First-principles data

lacunar spinel GaSe8Ta4
functional: r²SCAN
formation energy: -0.88 eV per atom

Eu2Se4Si (I-42d, tetragonal)
functional: r2SCAN+rVV10
formation energy: -1.48 eV per atom

cubic perovskite CaCl3Rb
functional: r²SCAN
formation energy: -2.57 eV per atom

KMnPO4·H2O (Pmn21)
functional: r2SCAN+U+rVV10
formation energy: -2.07 eV per atom